First-principles data

With DFT-r2SCAN, we obtain for orthorhombic Mg8B5N10I (space group Imma) a pressure coefficient of the band gap dE_g/dP of 34.6 meV/GPa, a computed bandgap volume deformation potential αV of -2.70 eV, a computed change in the smallest direct energy gap per unit volumetric strain of -2.70 eV and a bulk modulus B of 77.9 GPa.
With DFT-r2SCAN, we obtain for tetragonal AlFeMn2 (space group P4mm) an imaginary part of the interband dielectric function at 3 eV of 15 and an imaginary part of the interband dielectric function at 5 eV of 10.
Calculations on triclinic ordered Ga0.5Al0.5BAs2 (space group P1) with DFT-PBEsol yield an orientationally averaged effective hole mass (harmonic average) of 0.193 mₑ and an energy per atom referenced to the Amm2 atomic arrangement of 19.53 meV/atom.
With DFT-r2SCAN, we obtain for the (11-20) surface of SrAg2Zn (space group R3m) (6.8 Å film) (remark: doubtful: the cells may differ in a second way, such as a distortion that only some of them made, so their differences needn't come from the stated change) a work function of 2.93 eV.
Calculations on orthorhombic HfCrCuS4 (space group Imma) with DFT-r2SCAN yield a ΔHf of -1.25 eV per atom.
Calculations on orthorhombic CrK2O4 (space group Pnma) with r²SCAN+rVV10 yield a computed direct band gap of 3.32 eV.
Calculations on monoclinic Y8C4Bi (space group C2/m) with DFT (LDA) yield a DOS within ~0.4 eV of EF of 0.754 states/eV per atom.
Calculations on rhombohedral Ga2W (space group R-3m) with RPA@r²SCAN yield a ΔHf of 0.53 eV per atom.